DFT results

## Li2FeTcO6 (R-3)
r2SCAN+U results
crystallographic density D<sub>x</sub>: 4.47 g/cm^3
formation energy with respect to competing phases: 146 meV atom⁻¹

## NaMgAgC4 (R3m)
DFT-r2SCAN results
crystallographic density D<sub>x</sub>: 2.61 g/cm^3
formation energy with respect to competing phases: 495 meV atom⁻¹
cohesion energy: 4.72 eV/atom

## Ni3Sn4 (C2/m)
DFT-PBE results
crystallographic density D<sub>x</sub>: 8.42 g/cm^3
formation energy with respect to competing phases: -7 meV atom⁻¹
cohesion energy: 4.07 eV/atom
N(E<sub>F</sub>): 0.42 per eV per atom
expt.: density 8.65 g/cm³ (298 K)

## MnFe<sub>4</sub>Al<sub>2</sub>Si (P4/mmm)
DFT-PBEsol results
crystallographic density D<sub>x</sub>: 6.91 g/cm^3
N(E<sub>F</sub>): 0.71 per eV per atom

## Rb4Au5 (C2/m)
DFT-r2SCAN results
crystallographic density D<sub>x</sub>: 7.38 g/cm^3
formation energy with respect to competing phases: 32 meV atom⁻¹
cohesion energy: 2.54 eV/atom
N(E<sub>F</sub>): 0.27 per eV per atom

## zinc metagermanate ilmenite
rev-vdW-DF2 results
crystallographic density D<sub>x</sub>: 6.12 g/cm^3
formation energy with respect to competing phases: 16 meV atom⁻¹

## KSn(OH)3 (R3)
r2SCAN+rVV10 results
crystallographic density D<sub>x</sub>: 2.50 g/cm^3
formation energy with respect to competing phases: 125 meV atom⁻¹
cohesion energy: 3.77 eV/atom

## L12 triiron aluminide
DFT-PBE results
crystallographic density D<sub>x</sub>: 6.64 g/cm^3
formation energy with respect to competing phases: -35 meV atom⁻¹
cohesion energy: 4.74 eV/atom
N(E<sub>F</sub>): 0.41 per eV per atom
expt.: Fe3Al (Fm-3m): density 6.7 g/cm³

## bismuth niobate (Pnc2)
r2SCAN+U results
crystallographic density D<sub>x</sub>: 7.38 g/cm^3
formation energy with respect to competing phases: 37 meV atom⁻¹
expt.: BiNbO4 (phase not stated): density 7.297 g/cm³ (from XRD lattice parameters)

## V3Tc2F15 (P1)
r2SCAN+U results
crystallographic density D<sub>x</sub>: 3.44 g/cm^3
formation energy with respect to competing phases: 27 meV atom⁻¹
N(E<sub>F</sub>): 0.13 per eV per atom

## SrRhZn<sub>2</sub> (R-3m)
DFT-r2SCAN results
crystallographic density D<sub>x</sub>: 6.85 g/cm^3
cohesion energy: 2.93 eV/atom
N(E<sub>F</sub>): 0.35 per eV per atom

## I4Na2Pd (P4/m)
r2SCAN+rVV10 results
crystallographic density D<sub>x</sub>: 4.35 g/cm^3
formation energy with respect to competing phases: 97 meV atom⁻¹
cohesion energy: 2.65 eV/atom

## AuBe2 (Fd-3m)
DFT-PBE results
crystallographic density D<sub>x</sub>: 10.71 g/cm^3
formation energy with respect to competing phases: 11 meV atom⁻¹
cohesion energy: 3.62 eV/atom
N(E<sub>F</sub>): 0.13 per eV per atom

## Rb<sub>4</sub>RaU<sub>3</sub>O<sub>12</sub> (Cm), treated as non-magnetic
r2SCAN+rVV10 results
crystallographic density D<sub>x</sub>: 6.34 g/cm^3
cohesion energy: 5.85 eV/atom

## CaAcSb (I4/mmm)
DFT-PBEsol results
crystallographic density D<sub>x</sub>: 6.49 g/cm^3
N(E<sub>F</sub>): 0.60 per eV per atom

## perovskite calcium ferrate(IV) (Pnma)
DFT-r2SCAN results
crystallographic density D<sub>x</sub>: 4.53 g/cm^3
cohesion energy: 5.33 eV/atom
N(E<sub>F</sub>): 0.059 per eV per atom

## LiIn<sub>2</sub>SbO<sub>6</sub> (Pmn2<sub>1</sub>)
r2SCAN+rVV10 results
crystallographic density D<sub>x</sub>: 6.23 g/cm^3
formation energy with respect to competing phases: -10 meV atom⁻¹
cohesion energy: 4.60 eV/atom

## Mg<sub>3</sub>SbAs (C2/m)
r2SCAN+rVV10 results
crystallographic density D<sub>x</sub>: 3.44 g/cm^3
formation energy with respect to competing phases: 10 meV atom⁻¹
cohesion energy: 2.89 eV/atom

## Rb2CdIn4As (P4mm)
r2SCAN+rVV10 results
crystallographic density D<sub>x</sub>: 5.61 g/cm^3
formation energy with respect to competing phases: 41 meV atom⁻¹
cohesion energy: 2.39 eV/atom
N(E<sub>F</sub>): 0.23 per eV per atom

## aluminum antimonide, +1% biaxial strain parallel to (001)
DFT-PBEsol results
crystallographic density D<sub>x</sub>: 4.195 g/cm^3
mean NN distance: 2.674 Å
min. Al–1NN distance: 2.674 Å
maximum distance from Al to its first-shell neighbors: 2.674 Å
relative change in the (001) interplanar spacing: -1.010 %
expt.: unstrained AlSb (cubic, F-43m): density 4.26 g/cm³ (298 K)

## LaTcO3 (Pnma)
DFT-r2SCAN results
crystallographic density D<sub>x</sub>: 7.41 g/cm^3
formation energy with respect to competing phases: 98 meV atom⁻¹
cohesion energy: 6.32 eV/atom

## Li<sub>5</sub>PbSn (R3m)
DFT-r2SCAN results
crystallographic density D<sub>x</sub>: 4.61 g/cm^3
formation energy with respect to competing phases: 5 meV atom⁻¹
cohesion energy: 2.40 eV/atom
N(E<sub>F</sub>): 0.17 per eV per atom

## CdCl2-type nickel chloride (R-3m)
r2SCAN+rVV10 results
crystallographic density D<sub>x</sub>: 3.66 g/cm^3
formation energy with respect to competing phases: -369 meV atom⁻¹
cohesion energy: 3.64 eV/atom
expt.: density 3.55 g/cm³, cohesive energy 3.33 eV per atom

## Hf2IrSi2 (P4/mbm)
DFT-PBEsol results
crystallographic density D<sub>x</sub>: 12.61 g/cm^3
N(E<sub>F</sub>): 0.45 per eV per atom

## CsCr<sub>3</sub>As<sub>3</sub> (P2<sub>1</sub>/m)
DFT-r2SCAN results
crystallographic density D<sub>x</sub>: 4.78 g/cm^3
formation energy with respect to competing phases: 94 meV atom⁻¹
cohesion energy: 3.15 eV/atom
N(E<sub>F</sub>): 0.29 per eV per atom

## Pd2GaSb (P-6m2)
DFT (LDA) results
crystallographic density D<sub>x</sub>: 9.41 g/cm^3
N(E<sub>F</sub>): 0.45 per eV per atom

## RaHfO<sub>3</sub> (Pm-3m)
DFT-r2SCAN results
crystallographic density D<sub>x</sub>: 10.01 g/cm^3
formation energy with respect to competing phases: -55 meV atom⁻¹
cohesion energy: 6.84 eV/atom

## δ-manganese orthogermanate
r2SCAN+U+rVV10 results
crystallographic density D<sub>x</sub>: 5.71 g/cm^3
formation energy with respect to competing phases: -8 meV atom⁻¹
expt.: density 5.68 g/cm³ (δ, Sr2PbO4 type, X-ray density)

## Pa<sub>3</sub>Au (Cccm)
DFT-r2SCAN results
crystallographic density D<sub>x</sub>: 15.58 g/cm^3
formation energy with respect to competing phases: 256 meV atom⁻¹
cohesion energy: 5.61 eV/atom
N(E<sub>F</sub>): 1.93 per eV per atom

## GaWCl<sub>6</sub> (Pm)
r2SCAN+D4 results
crystallographic density D<sub>x</sub>: 3.63 g/cm^3

## Cu<sub>3</sub>CdTi<sub>4</sub>O<sub>12</sub> (Im-3)
DFT-r2SCAN results
crystallographic density D<sub>x</sub>: 5.66 g/cm^3
formation energy with respect to competing phases: 28 meV atom⁻¹
cohesion energy: 5.61 eV/atom

## AlIn<sub>3</sub>P<sub>4</sub> (P-43m)
DFT-PBEsol results
crystallographic density D<sub>x</sub>: 4.279 g/cm^3
mean NN distance: 2.445 Å
unit-cell parameter a: 5.771 Å
avg. distance from In to its 4 NNs: 2.538 Å
avg. distance from Al to its 4 NNs: 2.389 Å